VO2 (Pnma, orthorhombic) by WC -> net moment per formula unit 1.00 μB
YPtAs (P63mc) by PBE -> net moment per formula unit 0.00 μB